According to PET-OMat-S (machine-learned potential), PdAuNi2Sn8 [I4/mmm] has a cell volume V (24 atoms) of 549.2 Å³ and a volume per atom of 22.88 Å³.

According to SevenNet-0 (machine-learned potential), TaPt2Se4STe [Cm] has a cell volume V (Z = 2) of 458.9 Å³.

According to GGA-PBEsol, LiMgAl6 [Fm-3m] has a cell volume V (32 atoms) of 537.3 Å³.

At the GGA-PBE level, Cd2SeTe [R3m] shows a cell volume V (hexagonal axes) of 395.0 Å³, a number of atoms in the cell of 12 and a volume per atom of 32.92 Å³.

According to PET-MAD-S 1.6 (machine-learned potential), Ti2TaScP2 [I4mm] has a cell volume V of 185.6 Å³ and a number of atoms in the cell of 12.

At the DFT-LDA level, AlCuIrHf [F-43m] shows a cell volume V of 235.9 Å³, a number of formula units Z of 4 and a volume per atom of 14.74 Å³.

According to r²SCAN0, HfAl2O5 [Cmcm] has a cell volume V of 348.2 Å³ and a number of atoms in the cell of 32.

At the PET-MAD-S 1.6 (machine-learned potential) level, SrAuAs [P63/mmc] shows a cell volume V (Z = 2) of 148.4 Å³ and a volume per atom of 24.73 Å³.